Simulation summary

Co5Ga3 [Immm, no. 71] was studied in r²SCAN, where its unit-cell volume (16 atoms) equals 186.2 Å³.